crystal & space group & theory & remark & result \\
\hline
trigonal Mo2 S3 Te1 & P3m1, no. 156 & LDA & - & cell volume V (6 atoms) 111.2 Å³ \\
trigonal Al1 As2 Sc1 & P3m1, no. 156 & PET-OMat-S (machine-learned potential) & - & volume of the conventional unit cell 104.8 Å³; number of atoms in the cell 4 \\
tetragonal Nb4 S1 Se3 Ti4 & I4mm, no. 107 & rVV10 & - & unit cell volume 452.2 Å³; number of formula units Z 2 \\
orthorhombic Br3 Cs1 Cu1 Fr3 & Amm2, no. 38 & vdW-DF2 & - & unit-cell volume 859.4 Å³; number of atoms in the cell 16 \\
Zn2SnO4 & Pbam & rigid-ion Morse (force field) & - & unit cell volume 159.0 Å³; number of formula units Z 2 \\
orthorhombic copper metasilicate (CuSiO$_{3}$) & Pmma, no. 51 & SevenNet-0+D3(BJ) (machine-learned potential) & not the ground state & cell volume V (Z = 2) 113.9 Å³ \\
rhombohedral Ge4 Ni1 Pt3 Zr4 & R3m, no. 160 & MACE-MPA-0 (machine-learned potential) & - & volume of the conventional unit cell (hexagonal axes, Z = 3) 690.7 Å³ \\
orthorhombic Al4 Fe1 W1 & F222, no. 22 & r²SCAN & - & cell volume (24 atoms) 346.8 Å³ \\
CsIr2In6Ga3 & P6/mmm & r²SCAN & - & volume of the conventional unit cell 273.6 Å³; number of atoms in the cell 12 \\
rhombohedral Cd1 Hg1 Te2 & R3m, no. 160 & r²SCAN & - & unit-cell volume (hexagonal axes) 424.9 Å³; number of formula units Z 3 \\
tetragonal Ca1 Cd1 K2 Sb2 & P$\bar{4}$m2, no. 115 & HSE06 & - & unit cell volume 210.2 Å³; number of formula units Z 1; volume per atom 35.04 Å³ \\
monoclinic cupric oxide (CuO) & C2/c, no. 15 & r2SCAN+U & - & unit cell volume 232.8 Å³; number of formula units Z 12; volume per atom 9.700 Å³ \\
hexagonal Al2 Cr1 & P6/mmm, no. 191 & HSE06 & - & conventional cell volume 40.19 Å³; number of formula units Z 1 \\
orthorhombic Au1 Cs1 Hg1 Te2 & Cmme, no. 67 & r²SCAN & - & unit cell volume 760.5 Å³; number of atoms in the cell 20 \\
tetragonal B2 Ru5 Sb1 Zr2 & P4/mbm, no. 127 & r²SCAN & - & unit cell volume (20 atoms) 278.0 Å³; volume per atom 13.90 Å³ \\
monoclinic Hf1 S8 Ti2 Zr1 & C2/m, no. 12 & r2SCAN+D3(BJ) & - & unit cell volume 500.3 Å³; number of formula units Z 2 \\
hexagonal C2 Nb1 Ta1 & P$\bar{6}$m2, no. 187 & PBE & - & volume of the unit cell 92.04 Å³; number of formula units Z 2 \\
Ti2NbCN2 & P3m1 & PBEsol & - & unit-cell volume (Z = 1) 59.46 Å³; volume per atom 9.911 Å³ \\
tetragonal Fe1 Ga1 Rh2 & P4/mmm, no. 123 & r²SCAN & - & volume of the unit cell 53.64 Å³; number of formula units Z 1 \\
rhombohedral C3 Li2 Sn2 & R3m, no. 160 & SevenNet-l3i5 (machine-learned potential) & - & cell volume (hexagonal axes) 295.2 Å³; number of atoms in the cell 21; volume per atom 14.06 Å³ \\
fcc iron & Fm$\bar{3}$m, no. 225 & PW91 & not the ground state & cell volume V (4 atoms) 42.61 Å³; volume per atom 10.65 Å³ \\
monoclinic Cl3 Cr1 Tl1 & C2/c, no. 15 & r2SCAN+U & - & unit cell volume 500.2 Å³; number of formula units Z 4 \\
TiAl2 & Cmmm & MEAM (force field) & - & volume of the unit cell 197.8 Å³; number of atoms in the cell 12 \\
RaCa2 & P63/mmc & r²SCAN & - & unit cell volume 660.8 Å³; number of formula units Z 4 \\
LaAsTe & Pnma & r²SCAN & - & unit-cell volume 347.0 Å³; number of formula units Z 4 \\
hexagonal P1 Pt1 Rb1 & P$\bar{6}$m2, no. 187 & r2SCAN+rVV10 & - & unit cell volume (Z = 1) 75.24 Å³; volume per atom 25.08 Å³ \\
trirutile-type magnesium tantalate & - & r²SCAN & - & cell volume (Z = 2) 205.2 Å³ \\
Ba3Sc2HfO9 & P-3m1 & PBEsol & - & unit-cell volume (Z = 1) 214.8 Å³ \\
orthorhombic Ni1 P2 Rb2 & Imma, no. 74 & r²SCAN & - & volume of the conventional unit cell 854.6 Å³; number of formula units Z 4 \\
CdSnSe2 & P-6m2 & rVV10 & - & unit cell volume 276.6 Å³; number of formula units Z 2 \\
trigonal Bi1 Cl6 Mg1 Rb1 & P312, no. 149 & MACE-MPA-0 (machine-learned potential) & - & volume of the unit cell 307.6 Å³; number of atoms in the cell 9; volume per atom 34.18 Å³ \\
TaI3F6 & C2 & r2SCAN+D4 & - & unit cell volume (20 atoms) 490.0 Å³; volume per atom 24.50 Å³ \\